Formula, Symmetry, System, Functional, Remark, Result
Sr3UZr2N6, C2/m, temp. 600 K, r2SCAN meta-GGA, "metallic, and in good metals electrons carry most of the heat; the lattice part leaves out scattering by electrons, so may be too high", lattice thermal conductivity within one 100 nm grain (a) 2.9 W/(m K); lattice thermal conductivity within one 100 nm grain (b) 2.9 W/(m K); lattice thermal conductivity within one 100 nm grain (c) 2.7 W/(m K)
Rb3AuSn4, Pmmn, -, r2SCAN meta-GGA, -, strongest infrared line 66 cm-1; strongest infrared line's intensity 68.7 km/mol; total infrared intensity 262 km/mol; highest polar longitudinal frequency 183 cm-1
CoPd5, P-62m, +2.25% biaxial strain in the (10-10) plane, GGA-PBEsol, -, lowest optical phonon at the zone centre (negative if imaginary) 92.04 cm⁻¹
Ni6RuZn, P4/mmm, -, r2SCAN meta-GGA, -, net magnetic moment 0.69 μB/atom
cubic BN (110)/rhombohedral MgPdF6 (01-12) interface, -, -, r2SCAN+rVV10 with HSE06 band edges, -, valence offset (film less substrate) 2.71 eV; conduction offset (film less substrate) 4.27 eV
KGeAs, P63mc, -, GGA-PBEsol, -, lowest optical phonon at the zone centre (negative if imaginary) 44.80 cm⁻¹
BaMg2Pt2, I4/mmm, "(103) face, outermost layer Mg, subsurface Pt", r2SCAN meta-GGA, -, outer atoms move out from slab middle (Mg) -0.09 Å
NdFeO3, Pnma, at 600 K, r2SCAN+U, -, frequency below which heat is carried in 100 nm grains (50%) 70 cm-1; frequency below which heat is carried in 100 nm grains (90%) 323 cm-1
Na2HgIn3, Pmm2, -, r2SCAN meta-GGA, -, formation energy -0.24 eV/atom
LuY2N3, Imm2, -, SevenNet-0+D3(BJ) (machine-learned potential), -, shear modulus (Hill average) 40.77 GPa; Young's modulus (Hill average) 110.3 GPa; Poisson's ratio (Hill average) 0.353; longitudinal speed of sound in a polycrystal 5.397 km/s; transverse speed of sound in a polycrystal 2.574 km/s; elastic Debye temperature 330.4 K
PbTa2O6, C2/m, -, HSEsol, -, bulk modulus 107 GPa
TiTaNiAu, P4mm, -, r2SCAN meta-GGA, -, bulk modulus 190 GPa
HfZrO4, P-4m2, "substitutional N on the O site (N_O), Wyckoff position 2g (0, 0.5, 0.7)", HSE06 hybrid DFT, further charges may be stable, transition level above valence band (+3/+1) 2.00 eV; transition level below conduction band (+3/+1) 3.96 eV; transition level above valence band (+1/-1) 2.43 eV; transition level below conduction band (+1/-1) 3.53 eV
Ni2Pd3Cu, P4/mmm, -, r2SCAN + SOC, -, "orbital moments (spins along c, Ni) 0.086 μB; orbital moments (spins along a, Ni) 0.082 μB"
3C-SiC, F-43m, substitutional Re on the Si site (Re_Si), r2SCAN with HSE06 band edges, -, unpaired electrons (charge +3) 0.00; unpaired electrons (charge +2) 1; unpaired electrons (charge +1) 2; unpaired electrons (charge 0) 1
Li2CaTa2O7, Cmcm, -, HSE06 hybrid DFT, -, theoretical band gap 4.14 eV